When hexagonal Pt3IrO8 (No. 186) is calculated with r²SCAN, the unit cell volume (Z = 2) is 287.3 Å³.